## Y8C2BiPb3 (Amm2), +1.6% biaxial strain in the (001) plane
DFT-PBEsol results
density of states within about 0.4 eV of the Fermi level: 0.441 states/eV per atom
energy relative to the unstrained cell: 6.507 meV/atom
mean in-plane stress, positive in tension: 2.461 GPa

## PtPd14Bi (Amm2)
r2SCAN+rVV10+SOC results
density of states within about 0.4 eV of the Fermi level: 1.418 states/eV per atom

## Co10NiPtAl4 (Imm2)
DFT-r2SCAN results
remark: doubtful: the cells may be in different spin or electronic states, so their differences needn't come from the stated change
density of states within about 0.4 eV of the Fermi level: 0.889 states/eV per atom
spin polarisation near the Fermi level: -65.57 %
largest spin moment on one atom: 1.673 μB

## WCo4NiSi9 (R3m), ε_[1-100] = -1.2%, uniaxial
DFT-HSE06 results
density of states within about 0.4 eV of the Fermi level: 0.237 states/eV per atom